{"formula": "GaAlSb2", "sg": "R3m", "xc": "PET-OMAD-S (machine-learned potential)", "S(298.15 K) [J/(mol K)]": 143.04}